Calculated properties

- La4Pd3Au [Pmm2]: r2SCAN 400–700 nm absorption cross section per volume of a sphere in water in the small-particle limit 21 μm²/μm³, 700–1350 nm absorption cross section per volume of a sphere in water in the small-particle limit 7.8 μm²/μm³
- modderite (CoAs): r2SCAN 400–700 nm absorption cross section per volume of a sphere in water in the small-particle limit 14 μm²/μm³, 700–1350 nm absorption cross section per volume of a sphere in water in the small-particle limit 4.6 μm²/μm³
- Ba₂AuZn₄Ge₃ [P4̄m2]: r2SCAN 400–700 nm absorption cross section per volume of a sphere in water in the small-particle limit 13 μm²/μm³, 700–1350 nm absorption cross section per volume of a sphere in water in the small-particle limit 6.8 μm²/μm³
- ordered Hf₂Ge₀.₅Si₀.₅ [I422]: r2SCAN 400–700 nm absorption cross section per volume of a sphere in water in the small-particle limit 13 μm²/μm³, 700–1350 nm absorption cross section per volume of a sphere in water in the small-particle limit 5.4 μm²/μm³
- Sr3O2F [Cmcm]: r2SCAN 400–700 nm absorption cross section per volume of a sphere in water in the small-particle limit 6.4 μm²/μm³, 700–1350 nm absorption cross section per volume of a sphere in water in the small-particle limit 22 μm²/μm³
- SnP₃ [R3̄m]: r2SCAN 400–700 nm absorption cross section per volume of a sphere in water in the small-particle limit 9.5 μm²/μm³, 700–1350 nm absorption cross section per volume of a sphere in water in the small-particle limit 7.1 μm²/μm³
- La₃YNi₈ [R3m]: r2SCAN 400–700 nm absorption cross section per volume of a sphere in water in the small-particle limit 12 μm²/μm³, 700–1350 nm absorption cross section per volume of a sphere in water in the small-particle limit 4.3 μm²/μm³
- Ag₅AsO₆ [C2/m]: r2SCAN 400–700 nm absorption cross section per volume of a sphere in water in the small-particle limit 17 μm²/μm³, 700–1350 nm absorption cross section per volume of a sphere in water in the small-particle limit 17 μm²/μm³
- ScPt2Sn [Cmcm]: r2SCAN 400–700 nm absorption cross section per volume of a sphere in water in the small-particle limit 15 μm²/μm³, 700–1350 nm absorption cross section per volume of a sphere in water in the small-particle limit 5.8 μm²/μm³
- La₂AgZn₃Sn₄ [P4̄m2]: r2SCAN 400–700 nm absorption cross section per volume of a sphere in water in the small-particle limit 13 μm²/μm³, 700–1350 nm absorption cross section per volume of a sphere in water in the small-particle limit 4.2 μm²/μm³
- Ag₃Au₂Zn₈ [R3̄m]: r2SCAN 400–700 nm absorption cross section per volume of a sphere in water in the small-particle limit 12 μm²/μm³, 700–1350 nm absorption cross section per volume of a sphere in water in the small-particle limit 3.4 μm²/μm³
- K₃Zn₄F₁₂ [Im3̄m]: r2SCAN 400–700 nm absorption cross section per volume of a sphere in water in the small-particle limit 1.4 μm²/μm³, 700–1350 nm absorption cross section per volume of a sphere in water in the small-particle limit 8.3 μm²/μm³
- Ag₄SeF [P2₁/m]: r2SCAN 400–700 nm absorption cross section per volume of a sphere in water in the small-particle limit 15 μm²/μm³, 700–1350 nm absorption cross section per volume of a sphere in water in the small-particle limit 6.7 μm²/μm³
- Zr₃Pd₄P₄ [Pm]: r2SCAN 400–700 nm absorption cross section per volume of a sphere in water in the small-particle limit 12 μm²/μm³, 700–1350 nm absorption cross section per volume of a sphere in water in the small-particle limit 3.7 μm²/μm³
- Hf4GeAs [P4/mcc]: r2SCAN 400–700 nm absorption cross section per volume of a sphere in water in the small-particle limit 13 μm²/μm³, 700–1350 nm absorption cross section per volume of a sphere in water in the small-particle limit 4.9 μm²/μm³
- Pd₂BiTe [Pbcm]: r2SCAN 400–700 nm absorption cross section per volume of a sphere in water in the small-particle limit 23 μm²/μm³, 700–1350 nm absorption cross section per volume of a sphere in water in the small-particle limit 3.0 μm²/μm³